DFT results

r²SCAN + SOC predicts that monoclinic Cu2CdSnSe3S in Cm (remark: The undoped crystal's own electrons and holes change the coefficient by 10 μV/K or more up to 10¹⁹ per cm³ at 300 K, up to 10²⁰ at 600 K and up to 10²⁰ at 900 K, and the second set's often at heavier doping and lower temperature too. Those values, of which some even have their sign reversed, hang on the gap, and on giving electrons and holes the same relaxation time. r2SCAN usually makes a gap too narrow. HSE06 gives these bands a gap of 0.71 eV) has an electrical conductivity per relaxation time σ/τ of the undoped material at room temperature of 0.32 ×10¹⁸ per Ω m s, an electrical conductivity per relaxation time σ/τ of the undoped material at 600 K of 1.3 ×10¹⁸ per Ω m s and an electrical conductivity per relaxation time σ/τ of the undoped material at 900 K of 2.7 ×10¹⁸ per Ω m s.

r2SCAN predicts that Sc4ON in Imma (remark: metallic, and in good metals electrons carry most of the heat) has a B/G of 1.83, a longitudinal acoustic velocity of 7.21 km/s, a transverse speed of sound of 4.05 km/s, a mean sound velocity vm of 4.51 km/s, a Debye temp. of 537 K and an amorphous limit of the lattice thermal conductivity of 1.4 W m-1 K-1.

r2SCAN predicts that tetragonal Ag6GaSb in P4/mmm has an imaginary part of the interband dielectric function at 3 eV of 9.3 and an imaginary part of the interband dielectric function at 5 eV of 4.5.

r²SCAN+rVV10 shifted to the HSE06 gap predicts that Rb2CeSc2Se6 in C2/m has a n(589 nm, E ⊥ ab) of 2.33, a RI at 589 nm (along b) of 2.87 and a refractive index for 589 nm light polarised parallel to the a-axis of 2.88.

r²SCAN+rVV10 predicts that rhombohedral Ni3S2 (10-11) with a tetragonal TiAlN2 (001) [rock salt (100)] overlayer has a W_sep of 2.60 J/m², a shortest interatomic distance across the interface of 2.42 Å and a V_CPD of -2.78 eV.

r2SCAN gives the (001) surface of Au2Cu3Al2 in C2/m (12.6 Å film) a mean nearest-neighbour distance of 2.553 Å, an extent of the slab's atomic coordinates along the surface normal of 11.09 Å and a minimum nearest-neighbour distance of 2.493 Å.

Boltzmann equation in r²SCAN predicts that monoclinic Ba3SrMg2Si4O14 in Cm has an off-diagonal share of κ_lat at room temperature with the r2SCAN meta-GGA of 17.22 %, an anisotropy factor κ_lat(max)/κ_lat(min) at room temperature from the BTE with the r2SCAN meta-GGA of 1.44, a lowest directional κL at room temperature (r2SCAN, phonon BTE) of 2.14 W m-1 K-1, a mean phonon Γ/ω (r2SCAN, 300 K) of 2.3 % and a κl,avg (300 K, phonon BTE, r2SCAN) of 2.72 W m-1 K-1.

r²SCAN+U predicts that monoclinic Na3Cu(CO3)(PO4) in P21/m has an O 2p PDOS per atom integrated over occupied states of 5.0 and a VBM-referenced center of mass of the occupied O 2p partial DOS of -2.94 eV.

r²SCAN+rVV10 gives Pm-3m ScRh3(100) on P4/nmm PrSF(001) (remark: this method failed a lab check: work of separation) a W_sep of 3.04 J/m².

r²SCAN with HSE06 band edges predicts that the hydrogen interstitial (H_i) in orthorhombic MoO3 (molybdenum trioxide) in Pna21 (growth conditions giving the lowest defect formation energy) (remark: further charges may be stable) has a formation energy (EF = Eg/2) of -0.63 eV.

r²SCAN+U+rVV10 gives rhombohedral Li2MoBr6 in R-3 a calculated smallest valence-to-conduction band separation at the same k-point of 0.72 eV and a calculated SOC-corrected band gap of 0.50 eV.

HSE06 predicts that Ge on Al's site next to Zr on Al's site in α-Al2O3 in R-3c (remark: some electrons of Ge_Al–Zr_Al(-4) may be the host's own; Ge_Al–Zr_Al(-4) may not be converged; the host may rearrange around Ge_Al–Zr_Al(-4); shallow levels aren't counted) has a most negative stable charge state of -4 e.

r²SCAN+rVV10 gives cubic BeSe (110) with a cubic FeNi3 (110) overlayer (remark: this method failed a lab check: work of separation) a W_sep of 1.72 J/m².

r2SCAN gives crystalline NbN in contact with amorphous HfSiO4, interfacial oxygen 7 nm⁻² (remark: a learned potential made the glass; this method failed its lab check) an effective work function of the metal on the dielectric of 5.944 eV.

MS-PBEl gives GaAl3N3As in Pm (+1.6% uniaxial strain along [100]) a density of electronic states g(E) within roughly 0.2 eV on either side of the Fermi level of 0.068 states/eV per atom, a strain energy of 2.661 meV per atom and a uniaxial tensile stress (negative in compression) of 3.956 GPa.

HSE06 predicts that tetragonal LaMoO4 in P4/nbm has a calculated energy gap of 1.09 eV.

r2SCAN gives hexagonal Zr5SiBi3 in P63/mcm (remark: metallic, and in good metals electrons carry most of the heat) a B/G of 1.74, a longitudinal acoustic velocity of 4.56 km/s, a transverse speed of sound of 2.60 km/s, a mean sound velocity vm of 2.89 km/s, a Debye temp. of 306 K and an amorphous limit of the lattice thermal conductivity of 0.69 W m-1 K-1.

r2SCAN predicts that orthorhombic Mn2PdPt3 in Pmc21 has a m(Pd) of -0.09 μ_B.

r²SCAN+rVV10 gives hexagonal CuReCl4 in P63/mmc a ρ of 5.19 g/cm^3, an E_compound − E_competing phases of 64 meV per atom and a cohesive energy (E_coh) of 3.66 eV per atom.

HSE06 gives rhombohedral Mg2BiN in R-3m a calculated energy gap of 0.00 eV.

r2SCAN gives rhombohedral In8Ga6Sn in R-3 a ratio of absorption cross-section to particle volume for a small sphere suspended in water at wavelengths of 400 to 700 nm of 5.0 μm²/μm³ and a ratio of absorption cross-section to particle volume for a small sphere suspended in water at wavelengths of 700 to 1350 nm of 1.3 μm²/μm³.

r2SCAN gives MnFe2ZnC in P4/mmm a maximum spin moment within an atomic sphere of 2.96 μ_B.

r2SCAN predicts that tetragonal NaTa6C6F2 in P-4m2 has an energy released on reaction with solid Cu of 0.00 eV per Cu atom and a first-stage gravimetric Cu uptake capacity of 0.0 %.

r²SCAN+rVV10 predicts that rhombohedral Ni2Te3 in R-3m has a DOS at EF with SOC of 0.66 per eV per atom.

r2SCAN predicts that a single niobium impurity atom in rhombohedral Fe2Ir3 in R-3m has a solution energy of Nb of -1.19 eV, a Nb solution enthalpy at saturation of 1.44 eV and a volume change per Nb solute atom of 4.0 Å³.

r2SCAN predicts that Ba2RuH6 in Fm-3m has a shear modulus of 22.6 GPa, a Young modulus of 57.9 GPa, a Poisson coefficient of 0.28, a ρ of 4.89 g/cm^3, a bulk modulus −V(∂P/∂V) of 44.5 GPa and a universal elastic anisotropy index of 0.28.

r²SCAN+rVV10 gives monoclinic C10H22MgO2 in C2/c a ΔHf of -0.21 eV per atom.

r2SCAN predicts that hole self-trapping in c-hafnium(IV) nitride (remark: no self-trapped carrier was found) has an energy gain upon self-trapping of 0.00 eV.

r2SCAN predicts that orthorhombic CsIO3 (cesium iodate) in Pmn21 has a magnitude of e²qQ/h at the I site of 871 MHz and a highest ν_NQR(I) of 261 MHz.

r2SCAN predicts that orthorhombic Ba(NH3)(BH4)2 in Pnma has a H 1s PDOS per atom integrated over occupied states of 0.9 and a VBM-referenced center of mass of the occupied H 1s partial DOS of -2.64 eV.

r2SCAN gives Ti3CoAu in Cmcm a net magnetization of 0.26 μB per atom.

r²SCAN shifted to the HSE06 gap predicts that trigonal BaSn(PO4)2 in P-3 has a zero-frequency electronic refractive index of 1.67, a high-frequency dielectric constant of 2.79, a refractive index at 589 nm of 1.69, a long-wavelength refractive-index anisotropy of 0.029, a Δn(589 nm) of 0.032 and a constringence of 67.